With hybrid DFT (HSE06), we obtain for rhombohedral Ge2RuI6 (R-3) a theoretical lowest direct bandgap of 2.12 eV.

Calculations on cubic ordered Ge0.5Si0.5F4 (P-43m) with hybrid DFT (HSE06) yield a theoretical lowest direct bandgap of 8.84 eV.